Calculated properties

With r²SCAN, we obtain for a B–Si defect pair (B<sub>Ge</sub>–Si<sub>Ge</sub>) in alpha-germanium an E<sub>b</sub> (> 0 is attractive) for (B<sub>Ge</sub>–Si<sub>Ge</sub>)<sup>-</sup> from B<sub>Ge</sub><sup>-</sup> + Si<sub>Ge</sub><sup>0</sup> of 0.03 eV.
With r²SCAN, we obtain for a Mg–vacancy defect pair (Mg<sub>Sc</sub>–V<sub>Sc</sub>) in C-type scandium sesquioxide (remark: the host may rearrange around v_Sc(+1)) an E<sub>b</sub> (> 0 is attractive) for (Mg<sub>Sc</sub>–V<sub>Sc</sub>)<sup>0</sup> from Mg<sub>Sc</sub><sup>-</sup> + V<sub>Sc</sub><sup>+</sup> of 0.70 eV.
Calculations on a S–O defect pair (S<sub>O</sub>–O<sub>i</sub>) in β-gallium sesquioxide with HSE06 (remark: S_O–O_i(+2) has rearranged away from the named sites) yield an E<sub>b</sub> (> 0 is attractive) for (S<sub>O</sub>–O<sub>i</sub>)<sup>2+</sup> from S<sub>O</sub><sup>2+</sup> + O<sub>i</sub><sup>0</sup> of 2.78 eV.
Calculations on a Hf–Mg defect pair (Hf<sub>Si</sub>–Mg<sub>Si</sub>) in low quartz (silicon(IV) oxide) with r²SCAN (remark: the host may rearrange around Hf_Si–Mg_Si(0); the host may rearrange around Mg_Si(0)) yield an E<sub>b</sub> (> 0 is attractive) for (Hf<sub>Si</sub>–Mg<sub>Si</sub>)<sup>0</sup> from Hf<sub>Si</sub><sup>0</sup> + Mg<sub>Si</sub><sup>0</sup> of 1.60 eV.